SrRu2As2 (I4/mmm, tetragonal)
functional: r2SCAN
resistivity at 300 K: 36.0 μΩ cm

fluorite-type PtAl2 (Fm-3m, cubic)
functional: PBEsol with spin–orbit coupling
resistivity at 300 K: 7.6 μΩ cm

B8 AlP
functional: r2SCAN
resistivity at 300 K: 35.0 μΩ cm

ThAs (Fm-3m, cubic)
functional: r2SCAN
resistivity at 300 K: 18.0 μΩ cm

MgAg3 (P63/mmc), on the lattice of PdAg3
functional: r2SCAN
resistivity at 300 K: 3.0 μΩ cm

In3Se4 (R-3m, rhombohedral)
functional: r2SCAN
resistivity at 300 K: 100.0 μΩ cm

Au5Al (P4/mmm), on the lattice of Pt5Al
functional: r2SCAN
resistivity at 300 K: 4.5 μΩ cm

Ti6C5 (C2/m)
functional: r2SCAN
resistivity at 300 K: 16.2 μΩ cm

Mg2Ni3P (R-3m)
functional: r2SCAN
resistivity at 300 K: 16.0 μΩ cm

La2RuCuZn4 (Amm2)
functional: PBEsol
resistivity at 300 K: 65.5 μΩ cm

SrAgZnGa (R3m, rhombohedral)
functional: r2SCAN
resistivity at 300 K: 29.9 μΩ cm

TiVZn4 (P4/mmm, tetragonal)
functional: r2SCAN
resistivity at 300 K: 15.8 μΩ cm

half-Heusler MgCuSb
functional: r2SCAN
resistivity at 300 K: 26.0 μΩ cm

HfTi2N3 (Immm)
functional: r2SCAN
resistivity at 300 K: 23.1 μΩ cm

cuprostibite (Cu2Sb)
functional: PBEsol
resistivity at 300 K: 9.0 μΩ cm

Sc2ZrAgCu2Al3 (Amm2, orthorhombic)
functional: r2SCAN
resistivity at 300 K: 44.8 μΩ cm

ScNbC2 (R-3m, rhombohedral), using the TiNbC2 cell parameters
functional: r2SCAN
resistivity at 300 K: 14.7 μΩ cm

Ca2MgPd2 (Immm, orthorhombic)
functional: r2SCAN
resistivity at 300 K: 7.3 μΩ cm

ZrMoN (P4/nmm, tetragonal)
functional: r2SCAN
resistivity at 300 K: 19.2 μΩ cm

HfMoGa (I4mm)
functional: r2SCAN
resistivity at 300 K: 75.5 μΩ cm

Sc2HfAl9 (P4/mmm, tetragonal)
functional: PBEsol with spin–orbit coupling
resistivity at 300 K: 9.6 μΩ cm

Co2Pd (I4/mmm, tetragonal)
functional: PBEsol
resistivity at 300 K: 3.0 μΩ cm

KAu5 (P6/mmm, hexagonal)
functional: r2SCAN
resistivity at 300 K: 11.0 μΩ cm

Ti5Ru4Zn (P4/mmm, tetragonal)
functional: r2SCAN
resistivity at 300 K: 16.0 μΩ cm